When SrHfO3 (Pnma) (ion: Mn2+, site: Sr) is calculated with r2SCAN+U, scaled to measurement, the r²SCAN+U emission energy Eem of Mn²⁺ is 2.12 eV.
When Sr3As2O4F4 (P21/c) is calculated with r2SCAN+U, scaled to measurement, the r²SCAN+U emission energy Eem of Mn²⁺ is 2.25 eV.
When Mg3HgB6O13 (R3m) is calculated with r2SCAN+U, scaled to measurement, the r²SCAN+U emission energy Eem of Mn²⁺ is 2.33 eV.